When BaAuAl2Si [I4mm, no. 107] is calculated with r²SCAN, the energy of formation is -0.55 eV/atom.

We ran r2SCAN+rVV10 on GaAl2Te3 [C2/m, no. 12] and found that its energy of formation is -0.44 eV/atom.

When hexagonal Laves phase MgIr2 is calculated with revTPSS, the energy of formation is -0.16 eV/atom.

We ran r²SCAN on Eu3B2S6 [C2/c, no. 15] and found that its energy of formation is -1.58 eV/atom.

When Rb2CrH5 [P4/mmm, no. 123] is calculated with r²SCAN, the energy of formation is -0.24 eV/atom.

When Nb6ZnBi2 [P-62m, no. 189] is calculated with r2SCAN+SOC, the energy of formation is 0.14 eV/atom.

When CuGeBiTe [R3m, no. 160] is calculated with HSE, the energy of formation is -0.04 eV/atom.

We ran r²SCAN on ScNbIr2Bi2 [Pmn21] and found that its energy of formation is -0.59 eV/atom.

When InGa3P2Sb2 [Amm2, no. 38] is calculated with DFT-LDA, the energy of formation is -0.15 eV/atom.

When CuBS2 [R3c] is calculated with r2SCAN+rVV10, the energy of formation is -0.33 eV/atom.

We ran r²SCAN on Co7Ru [Fm-3m, no. 225] and found that its energy of formation is 0.07 eV/atom.

We ran r²SCAN on a random alloy of Ir0.25Rh0.75Ge [Pnma] and found that its energy of formation is -0.51 eV/atom.

We ran HSE on Ti2NbMoAl4 [Pmmm, no. 47] (remark: doubtful: it includes the strain energy of another functional's geometry) and found that its energy of formation is -0.40 eV/atom.

We ran r²SCAN on La2Cr3O12 [Fddd, no. 70] and found that its energy of formation is -2.49 eV/atom.

When tricalcium dibismuthide [R-3, no. 148] is calculated with PET-OMat-S (machine-learned potential), the energy of formation is -0.84 eV/atom. Experimentally, Ca3Bi2 (phase not stated) has a formation enthalpy of -126 kcal/mol (298 K).

When PbHg2SSe2 [Cmc2_1, no. 36] is calculated with PET-MAD-S 1.6 (machine-learned potential), the energy of formation is -0.31 eV/atom.